First-principles data

According to HSE06, tetragonal Sr$_8$Bi$_5$Cl (I$\bar{4}$) has a highest Γ-point phonon frequency without LO–TO splitting (HSE06) of 139 cm⁻¹, a maximum IR mode intensity calculated with HSE06 of 487 km/mol per formula unit, a summed intensity of all IR-active modes per unit volume with the HSE06 hybrid functional of 4.66 km/mol per Å³, a HSE06 IR intensity ratio I$_{max}$/ΣI of 20 % and a frequency ω of the mode with the highest IR intensity at the HSE06 level of 109 cm⁻¹.